PBEsol run on scandium carbide (Sc2C) in R-3m, on the lattice of Y2C finished: mean distance to the nearest neighbour = 2.362 Å, mean distance from the Sc site to its 3 nearest neighbours = 2.362 Å
r2SCAN run on MgS in F-43m, -0.75% uniaxial strain along [111] finished: calculated band gap = 4.12 eV
r2SCAN run on Rb2CeBr4F2 in C2/m finished: formation energy = -2.49 eV per atom
PBEsol run on niobium vanadium nitride (Nb3VN4) in P-6m2, (11-20) slab, 4.4 Å film finished: mean distance to the nearest neighbour = 1.975 Å, distance between the film's outermost nuclei = 2.861 Å, shortest distance between two atoms = 1.888 Å